Calculated properties

formula; symmetry; method; energy above the ground-state hull [meV/atom]; atomisation energy per atom [eV atom⁻¹]; total density of states (TDOS) at EF [per eV per atom]; band-structure Sommerfeld coefficient γ_band [mJ/(mol K²)]; D_calc [g/cm^3]
Zr3RuCu2; P4/mmm; r2SCAN; 47; 5.50; 0.61; 8.58; 8.01